Calculated properties

| crystal | space group | theory | highest longitudinal piezoelectric stress constant [C m⁻²] | d_33,max [pC/N] | piezoelectric voltage coefficient g_33 along the direction of its maximum [mV m/N] | max. piezoelectric shear coefficient d_shear [pC/N] | hydrostatic charge constant (d_h) [pC/N] | maximum thickness-mode coupling k_t² for longitudinal bulk acoustic waves [%] |
|---|---|---|---|---|---|---|---|---|
| Na2ZnGeO4 | Pc | r2SCAN meta-GGA | 0.95 | 16.9 | 206.0 | 26.0 | 3.9 | 12.3 |